We ran r2SCAN on Na2Yb(CO3)2F in C2/c, monoclinic and found that its sizes of spin moments (with spin-orbit coupling, Yb) is 0.85 μB and its net spin moment (with spin-orbit coupling) is 0.92 μB per formula unit. When CsEu2I5 in P2_1/c, monoclinic is calculated with r²SCAN+rVV10, the sizes of spin moments (with spin-orbit coupling, Eu) is 6.93 μB and the net spin moment (with spin-orbit coupling) is 13.96 μB per formula unit. We ran r²SCAN+rVV10 on NaLiPuCl6 in P-31c, trigonal and found that its sizes of spin moments (with spin-orbit coupling, Pu) is 3.67 μB and its net spin moment (with spin-orbit coupling) is 3.86 μB per formula unit. When CeHPo in P-6m2, hexagonal is calculated with r2SCAN, the sizes of spin moments (with spin-orbit coupling, Ce) is 0.94 μB. When Li5AmO5 in C2/m, monoclinic is calculated with r2SCAN, the sizes of spin moments (with spin-orbit coupling, Am) is 3.67 μB. We ran r2SCAN on LiUTiS4 in Imma, orthorhombic and found that its sizes of spin moments (with spin-orbit coupling, U) is 1.84 μB, its sizes of spin moments (with spin-orbit coupling, Ti) is 0.74 μB and its net spin moment (with spin-orbit coupling) is 2.91 μB per formula unit. We ran r²SCAN+rVV10 on Rb2NpCl6 in Fm-3m and found that its sizes of spin moments (with spin-orbit coupling, Np) is 2.71 μB and its net spin moment (with spin-orbit coupling) is 2.87 μB per formula unit. When CoPt14Cu in Amm2, orthorhombic is calculated with r2SCAN, the sizes of spin moments (with spin-orbit coupling, Co) is 2.33 μB. We ran r²SCAN+rVV10 on Ag2PbPuBr8 in P-1, triclinic and found that its sizes of spin moments (with spin-orbit coupling, Pu) is 3.87 μB and its net spin moment (with spin-orbit coupling) is 3.87 μB per formula unit. We ran r2SCAN on CuCm4O7 in C2/m and found that its sizes of spin moments (with spin-orbit coupling, Cu) is 0.45 μB. When TaMnCo4 in F-43m, cubic is calculated with r2SCAN, the sizes of spin moments (with spin-orbit coupling, Ta) is 0.46 μB, the sizes of spin moments (with spin-orbit coupling, Mn) is 3.59 μB, the sizes of spin moments (with spin-orbit coupling, Co) is 1.67 μB and the net spin moment (with spin-orbit coupling) is 9.11 μB per formula unit. We ran r2SCAN on BaRhIrZn in R3m, rhombohedral and found that its sizes of spin moments (with spin-orbit coupling, Rh) is 0.30 μB, its sizes of spin moments (with spin-orbit coupling, Ir) is 0.23 μB and its net spin moment (with spin-orbit coupling) is 0.48 μB per formula unit. We ran r²SCAN+rVV10 on RaPuS3 in Pnma and found that its sizes of spin moments (with spin-orbit coupling, Pu) is 3.74 μB and its net spin moment (with spin-orbit coupling) is 3.84 μB per formula unit. When MnNi4Pt in Cmmm, orthorhombic is calculated with r2SCAN, the sizes of spin moments (with spin-orbit coupling, Mn) is 3.72 μB, the sizes of spin moments (with spin-orbit coupling, Ni) is 0.84 μB, the sizes of spin moments (with spin-orbit coupling, Pt) is 0.33 μB and the net spin moment (with spin-orbit coupling) is 7.11 μB per formula unit. When Na3TlNp2Te6 in C2/m, monoclinic is calculated with r²SCAN+rVV10, the sizes of spin moments (with spin-orbit coupling, Np) is 3.13 μB. When SrNpTiO6 in P-31c, trigonal is calculated with r²SCAN+U, the sizes of spin moments (with spin-orbit coupling, Np) is 0.96 μB and the net spin moment (with spin-orbit coupling) is 0.94 μB per formula unit. When Rb2CaUSe4 in P2/m is calculated with r²SCAN+rVV10, the sizes of spin moments (with spin-orbit coupling, U) is 1.88 μB and the net spin moment (with spin-orbit coupling) is 1.91 μB per formula unit. We ran r²SCAN+U on RaCo2F6 in P-31m, trigonal and found that its sizes of spin moments (with spin-orbit coupling, Co) is 2.65 μB and its net spin moment (with spin-orbit coupling) is 5.99 μB per formula unit. We ran r2SCAN on Fe2NiPtN in P4/mmm, tetragonal and found that its sizes of spin moments (with spin-orbit coupling, Fe) is 2.77 μB, its sizes of spin moments (with spin-orbit coupling, Ni) is 0.32 μB, its sizes of spin moments (with spin-orbit coupling, Pt) is 0.43 μB and its net spin moment (with spin-orbit coupling) is 6.58 μB per formula unit. We ran r2SCAN on TaNbMoCr in F-43m and found that its sizes of spin moments (with spin-orbit coupling, Cr) is 1.45 μB. We ran r²SCAN+U on BaUNbO6 in P-31c, trigonal and found that its sizes of spin moments (with spin-orbit coupling, U) is 0.83 μB and its net spin moment (with spin-orbit coupling) is 0.93 μB per formula unit. We ran r2SCAN on GdCuPb in P63/mmc and found that its sizes of spin moments (with spin-orbit coupling, Gd) is 7.17 μB. We ran r2SCAN on BaYbAgS3 in C2/m, monoclinic and found that its sizes of spin moments (with spin-orbit coupling, Yb) is 0.55 μB. We ran r2SCAN on NaLiReF6 in P-31c, trigonal and found that its sizes of spin moments (with spin-orbit coupling, Re) is 1.45 μB and its net spin moment (with spin-orbit coupling) is 2.94 μB per formula unit.